DFT results

| Compound | Symmetry | Theory | Result |
|---|---|---|---|
| Ga5InNAs5 | P3m1 | PBEsol | unit cell volume 259.7 Å³; number of formula units Z 1 |
| PdRh2CoLa6 | R3 | r2SCAN | conventional cell volume (hexagonal axes, Z = 3) 876.6 Å³ |